Calculated properties

Eu2Li8Nd5Si10 (Cmmm) by PBE+U → unit-cell volume (Z = 2) 1013 Å³
Co7Ti (P-6m2) by MS-B86bl (remark: doubtful) → unit-cell volume (Z = 1) 88.44 Å³, volume per atom 11.05 Å³
InLu2Ni2 (Cmmm) by r²SCAN → unit-cell volume 190.3 Å³, number of formula units Z 2
InLuO8W2 (P-3m1) by PET-MAD-S 1.6 (machine-learned potential) → unit-cell volume (12 atoms) 225.9 Å³, volume per atom 18.83 Å³
GeO8Si3 (C2/m) by PBEsol → unit-cell volume 197.7 Å³, number of formula units Z 2, volume per atom 8.237 Å³
Cs2InP (Amm2) by SCAN+rVV10 → unit-cell volume (Z = 2) 326.0 Å³
CaCoO8S2 (C2/m) by PBEsol → unit-cell volume 292.8 Å³, number of atoms in the cell 24, volume per atom 12.20 Å³
AsLa2Te (P4/mmm) by SevenNet-0 (machine-learned potential) → unit-cell volume (4 atoms) 126.8 Å³
As2Cd3 (P42/nmc) by r²SCAN+rVV10 → unit-cell volume (10 atoms) 253.9 Å³
HgMg2Te4Zn (P3m1) by PBEsol → unit-cell volume (8 atoms) 258.7 Å³
Mo2SnTe8W (Pm) by PBE+D3(BJ) → unit-cell volume 305.4 Å³, number of formula units Z 1
LuNi2 Laves phase (Fd-3m) by r²SCAN → unit-cell volume (24 atoms) 343.4 Å³
BeAu2SiSe4 (I-42m) by r²SCAN → unit-cell volume 354.7 Å³, number of atoms in the cell 16
As2Sc3 (R-3m) by LDA → unit-cell volume (hexagonal axes) 320.2 Å³, number of formula units Z 3
Sc5Cr2C7 (Cmmm) by PBE → unit-cell volume 329.6 Å³, number of atoms in the cell 28
BSSe (P-1) by HSE06+D3 → unit-cell volume (Z = 2) 147.8 Å³
NaLiClBr (R3m) by LAK → unit-cell volume (hexagonal axes) 254.2 Å³, number of formula units Z 3
MnNiBe2 (Fm-3m) by r²SCAN → unit-cell volume (Z = 4) 153.0 Å³
Ag2Br2ClCu (P3m1) by RPBE+D3 → unit-cell volume (Z = 1) 131.3 Å³, volume per atom 21.88 Å³
Cs3FO4Te (I4/mcm) by HSE06 → unit-cell volume 884.5 Å³, number of atoms in the cell 36, volume per atom 24.57 Å³
Al2GaN2Sb (Cm) by PBEsol → unit-cell volume (12 atoms) 176.4 Å³, volume per atom 14.70 Å³
Hg2InRbTe4 (I222) by r²SCAN+D3(BJ)+SOC → unit-cell volume 605.7 Å³, number of formula units Z 2
CoSiV (R-3m) by SevenNet-l3i5 (machine-learned potential) → unit-cell volume (hexagonal axes, 18 atoms) 243.5 Å³
Ga2Y (P6/mmm) by r²SCAN → unit-cell volume (Z = 1) 62.46 Å³, volume per atom 20.82 Å³
MnHf(BO3)2 (R-3) by r²SCAN+U → unit-cell volume (hexagonal axes, 30 atoms) 309.6 Å³
Ag3Ca4Ge (R-3m) by r²SCAN → unit-cell volume (hexagonal axes, Z = 3) 589.2 Å³
Rb3Dy3US8 (R-3m) by r²SCAN+rVV10 → unit-cell volume (hexagonal axes) 1289 Å³, number of atoms in the cell 45
Co2Ge2In (C2/m) by HSE06 → unit-cell volume 149.0 Å³, number of atoms in the cell 10
hexagonal SZn by PBEsol → unit-cell volume 77.00 Å³, number of formula units Z 2, volume per atom 19.25 Å³
O9PbSr3Zr2 (P-3m1) by PBEsol → unit-cell volume 216.2 Å³, number of formula units Z 1
Se2SnY3 (C2/c) by r²SCAN+rVV10 → unit-cell volume 620.9 Å³, number of atoms in the cell 24
CuZnS2 (P-4m2) by r²SCAN → unit-cell volume (24 atoms) 440.9 Å³, volume per atom 18.37 Å³